Computed values

Within r2SCAN, rhombohedral HfYN2 in No. 166 is found to have a cell volume (hexagonal axes) of 154.4 Å³ and a number of atoms in the cell of 12.

Within PET-MAD-S 1.6 (machine-learned potential), tetragonal Al2SbP in No. 115 is found to have a unit cell volume of 98.89 Å³ and a number of formula units Z of 1.

Cd2HgSeTe2 in P3m1 was studied in Stillinger-Weber (force field), where its cell volume V (6 atoms) equals 191.4 Å³.

Within r2SCAN, rhombohedral In6TeO12 in No. 148 is found to have a conventional cell volume (hexagonal axes) of 701.7 Å³ and a number of atoms in the cell of 57.